{"compound": "rhombohedral ScTaN₂", "space_group": "R3m, no. 160", "method": "OFR2", "volume of the conventional unit cell (hexagonal axes) [Å³]": 130.2, "number of formula units Z": 3, "volume per atom [Å³]": 10.85}